double perovskite NaGdMgWO6
functional: r2SCAN meta-GGA
rms displacement of O along the a axis at 298 K: 0.080 Å
r.m.s. amplitude of vibration of oxygen parallel to the b axis at 298 K: 0.081 Å
r.m.s. amplitude of thermal vibration of O along the c-axis at T = 298 K: 0.080 Å

glassy Ta28.57O71.43, bismuth on the tantalum site (Bi_Ta)
functional: HSE06 hybrid DFT
remark: this method missed its lab check; a learned potential made the glass
standard deviation of the vertical -1 → -2 trap level above the valence band edge, taken over sites: 0.79 eV
standard deviation of the vertical -2 → -1 trap level above the valence band edge, taken over sites: 0.13 eV

A15 Nb3Bi
functional: PBEsol + spin-orbit coupling
superconducting gap Δ: 0.052 meV
superconducting London penetration depth: 110 nm
coherence length: 910 nm
γ (with electron-phonon mass enhancement): 4.6 mJ/(K² mol of formula units)
DOS at E_F summed over both spin channels: 0.34 per eV per atom
plasma frequency: 2.2 eV

tetragonal RbAuS2 in P4/mbm, tetragonal
functional: PET-MAD-S 1.6+D3(BJ) (machine-learned potential)
directionally averaged lattice thermal conductivity κ_L at 300 K: 5.063 W/(m K)
300 K lattice thermal conductivity (LTC) transverse to the c axis: 1.458 W/(m K)
c-axis lattice thermal conductivity at 300 K: 12.27 W/(m K)
isotopically pure lattice thermal conductivity κ_pure at 300 K, averaged over x, y and z: 5.096 W/(m K)

rhombohedral Cd2TeSe in R3m, rhombohedral
functional: r2SCAN meta-GGA
V/N: 32 Å³ per atom

monoclinic Ca2Ni3Zn2 in C2/m, monoclinic
functional: r2SCAN meta-GGA
partial DOS of Ca 3d states at E_F per eV and Ca atom: 0.29
partial DOS of Ni 3d states at E_F per eV and Ni atom: 0.59
partial DOS of Zn 3d states at E_F per eV and Zn atom: 0.008

orthorhombic La2ZrSe5 in Pnma, orthorhombic, absolute temperature 300 K
functional: r2SCAN+rVV10
lattice thermal conductivity (κ_l) along [100]: 1.2 W/(m K)
κ_lat (b axis): 2.0 W/(m K)
lattice thermal conductivity κ_l in the c direction: 1.8 W/(m K)

trigonal Cd3Sn3S2Se4 in P-3m1, trigonal
functional: HSE06 hybrid DFT
remark: doubtful: it includes the strain energy of another functional's geometry
E_form: -0.5 eV per atom

orthorhombic YPoBr in Pmmn, orthorhombic
functional: HSE06 hybrid DFT
calculated band gap E_g: 1.4 eV

orthorhombic CoNiSi4 in Pmmn, orthorhombic, +3% (100) biaxial strain
functional: WC
remark: doubtful
ΔE vs. the undeformed cell: 21.22 meV/atom

orthorhombic WMo2 in Cmmm, orthorhombic
functional: r2SCAN meta-GGA
V/N: 16 Å³ per atom

m-HfO2, yttrium-sulfur pair (Y_Hf–S_O)
functional: HSE06 hybrid DFT
remark: a level of S_O–Y_Hf may be missing
metastable E(4+/3+) - E_VBM: 0.52 eV
metastable E_CBM - E(4+/3+): 5.16 eV
metastable E(3+/2+) - E_VBM: 2.15 eV
metastable E_CBM - E(3+/2+): 3.54 eV
metastable E(2+/1+) - E_VBM: 1.22 eV
metastable E_CBM - E(2+/1+): 4.47 eV